Calculated properties

SnBeSe2 in R-3m by PBEsol -> volume of the conventional unit cell (hexagonal axes) 238.6 Å³, number of atoms in the cell 12, volume per atom 19.88 Å³
Rb3GaO3 in C2/m by r2SCANh -> volume of the unit cell (Z = 4) 556.9 Å³